First-principles data

r2SCAN+rVV10 run on monoclinic TaPt3 intermetallic [P21/m, No. 11] finished: principal EFG component Vzz at Ta = 7.33 10²¹ V/m², asymmetry parameter of the electric field gradient at the tantalum site = 0.26, frequency of the uppermost line in the ¹⁸¹Ta NQR spectrum = 119.51 MHz, ¹⁸¹Ta quadrupolar coupling constant CQ = 561.55 MHz